Calculated properties

[DFT-r2SCAN] NaF6B (C2/m): unit cell volume (Z = 4) = 426.6 Å³
[BEEF-vdW] CSe2 (Pbcn): unit cell volume (12 atoms) = 457.5 Å³
[r²SCAN+D3(BJ)] hcp Mg: unit cell volume = 44.13 Å³, number of atoms in the cell = 2
[DFT-r2SCAN] Al2In3P5 (C2): cell volume V = 468.2 Å³, number of formula units Z = 2
[CHGNet 0.3.0+D3(BJ) (machine-learned potential)] As2SSe2 (R-3m): unit cell volume (hexagonal axes, Z = 3) = 322.1 Å³
[PET-OMAD-S (machine-learned potential)] ordered PdS0.5Se0.5 (P-4m2): volume of the unit cell (4 atoms) = 79.17 Å³
[r²SCAN+rVV10] TbBiTe (P4/nmm): conventional cell volume = 177.6 Å³, number of formula units Z = 2
[DFT-r2SCAN] Zr9Na2C6O6 (C2/m): unit-cell volume = 615.0 Å³, number of atoms in the cell = 46, volume per atom = 13.37 Å³